A random solid solution of Ba$_5$NbTa$_3$O$_{15}$ (P$\bar{3}$m1) was studied in hybrid DFT (HSE06), where its bandgap calculated with spin–orbit coupling (SOC) equals 4.28 eV, its theoretical minimum vertical gap between the valence and conduction bands equals 4.38 eV, its theoretical bowing parameter b of the energy gap equals 0.64 eV and its bowing parameter with spin-orbit coupling equals 0.42 eV. Within r2SCAN+U, NiAlIrO$_6$ (nickel aluminum iridium oxide) (P$\bar{3}$1c) is found to have a bandgap calculated with spin–orbit coupling (SOC) of 0.00 eV. Within DFT (r2SCAN), intermetallic RuPdPt$_6$ (P4/mmm) is found to have a bandgap calculated with spin–orbit coupling (SOC) of 0.00 eV. Within r2SCAN+rVV10, RbTl$_2$ZrI$_8$ (rubidium thallium zirconium iodide) (P$\bar{1}$) is found to have a bandgap calculated with spin–orbit coupling (SOC) of 0.00 eV. LaPd2Sn2 (C2/m) was studied in DFT (r2SCAN), where its bandgap calculated with spin–orbit coupling (SOC) equals 0.00 eV. intermetallic CoNiRhPt (I$\bar{4}$m2) was studied in DFT (r2SCAN), where its bandgap calculated with spin–orbit coupling (SOC) equals 0.00 eV. A random alloy of V1.25Nb0.75O5 (C2/c) was studied in hybrid DFT (HSE06), where its bandgap calculated with spin–orbit coupling (SOC) equals 2.98 eV, its theoretical minimum vertical gap between the valence and conduction bands equals 3.19 eV and its theoretical bowing parameter b of the energy gap equals 0.95 eV. Within DFT (r2SCAN), intermetallic FeIr$_2$Cu (C2/m) is found to have a bandgap calculated with spin–orbit coupling (SOC) of 0.00 eV. Within DFT (r2SCAN), intermetallic TiCo$_6$Sn$_6$ (P6/mmm) is found to have a bandgap calculated with spin–orbit coupling (SOC) of 0.00 eV. Within r2SCAN+rVV10, Ba$_6$S$_5$I (C2/m) is found to have a bandgap calculated with spin–orbit coupling (SOC) of 0.00 eV. Within DFT (r2SCAN), Ce$_2$PaHfN$_4$ (cerium protactinium hafnium nitride) (P2/m) is found to have a bandgap calculated with spin–orbit coupling (SOC) of 0.00 eV. ThPaNi$_2$As$_2$ (thorium protactinium nickel arsenide) (P$\bar{3}$m1) was studied in DFT (r2SCAN), where its bandgap calculated with spin–orbit coupling (SOC) equals 0.00 eV. Within DFT (r2SCAN), Sr$_2$Pt$_4$Ga$_3$Ge (strontium platinum gallium germanide) (P$\bar{4}$m2) is found to have a bandgap calculated with spin–orbit coupling (SOC) of 0.00 eV. Y4MgSn4 (Pnma) was studied in DFT (r2SCAN), where its bandgap calculated with spin–orbit coupling (SOC) equals 0.00 eV. Au$_7$Sb (gold antimonide) (C2/m) was studied in DFT (r2SCAN), where its bandgap calculated with spin–orbit coupling (SOC) equals 0.00 eV. Within DFT (r2SCAN), intermetallic HfGa$_2$Al$_3$ (P$\bar{4}$m2) is found to have a bandgap calculated with spin–orbit coupling (SOC) of 0.00 eV. BiIrO$_4$ (bismuth iridium oxide) (C2/c) was studied in DFT (r2SCAN), where its bandgap calculated with spin–orbit coupling (SOC) equals 0.00 eV. Within DFT (r2SCAN), intermetallic LaTi$_2$Pt$_2$ (I4/mmm) is found to have a bandgap calculated with spin–orbit coupling (SOC) of 0.00 eV. A random solid solution of CuGa$_{0.375}$B$_{0.625}$Se$_2$ (I$\bar{4}$2d) was studied in hybrid DFT (HSE06), where its bandgap calculated with spin–orbit coupling (SOC) equals 2.20 eV. Within DFT (r2SCAN), intermetallic ThTiPt$_4$Al$_2$ (R$\bar{3}$m) is found to have a bandgap calculated with spin–orbit coupling (SOC) of 0.00 eV. Within r2SCAN+rVV10, GaSnTe (gallium tin telluride) (R$\bar{3}$m) is found to have a bandgap calculated with spin–orbit coupling (SOC) of 0.00 eV. Within DFT (r2SCAN), LaIrCuGe2 (I-4m2) is found to have a bandgap calculated with spin–orbit coupling (SOC) of 0.00 eV. Within r2SCAN+rVV10, In3SnBi (C2/m) is found to have a bandgap calculated with spin–orbit coupling (SOC) of 0.00 eV. A random solid solution of MgTeSe (Se content 24.4%) (F$\bar{4}$3m) was studied in hybrid DFT (HSE06), where its bandgap calculated with spin–orbit coupling (SOC) equals 2.92 eV and its theoretical bowing parameter b of the energy gap equals 1.49 eV. intermetallic Sr$_2$Ag$_3$AuGa$_4$ (P$\bar{4}$m2) was studied in DFT (r2SCAN), where its bandgap calculated with spin–orbit coupling (SOC) equals 0.00 eV. intermetallic Ti$_2$TaFe$_3$ (P4/mmm) was studied in DFT (r2SCAN), where its bandgap calculated with spin–orbit coupling (SOC) equals 0.00 eV. Within r2SCAN+U, Sr$_2$MnReO$_6$ (strontium manganese rhenium oxide) (P2$_1$/c) is found to have a bandgap calculated with spin–orbit coupling (SOC) of 0.00 eV. A random solid solution of Sc$_2$Ge$_{1.5}$Si$_{0.5}$O$_7$ (C2/m) was studied in hybrid DFT (HSE06), where its bandgap calculated with spin–orbit coupling (SOC) equals 6.48 eV, its theoretical minimum vertical gap between the valence and conduction bands equals 6.52 eV and its theoretical bowing parameter b of the energy gap equals 0.02 eV. Within hybrid DFT (HSE06), a random alloy of La2Sn1.8Zr0.2O7 (Fd-3m) is found to have a bandgap calculated with spin–orbit coupling (SOC) of 4.60 eV. Zr$_2$VTe$_6$ (zirconium vanadium telluride) (C2/m) was studied in r2SCAN+rVV10, where its bandgap calculated with spin–orbit coupling (SOC) equals 0.00 eV. Within DFT (r2SCAN), HfCoB$_4$ (hafnium cobalt boride) (Cmmm) is found to have a bandgap calculated with spin–orbit coupling (SOC) of 0.00 eV. Pt$_5$ZnP (platinum zinc phosphide) (P4/mmm) was studied in DFT (r2SCAN), where its bandgap calculated with spin–orbit coupling (SOC) equals 0.00 eV.